HSE predicts that a complex of tin on the gallium site and a hydrogen interstitial defect (Sn_Ga–H_i) in β-Ga2O3 has a transition level above valence band (+2/0) of 3.96 eV and a transition level below conduction band (+2/0) of 0.22 eV.

r2SCAN+rVV10 gives C10H11CoNO8 (P2_1) an electrons per atom (filled shells, C 2p) of 2.3, a band centre from the valence band top (filled shells, C 2p) of -6.15 eV, an electrons per atom (filled shells, O 2p) of 4.7 and a band centre from the valence band top (filled shells, O 2p) of -5.22 eV.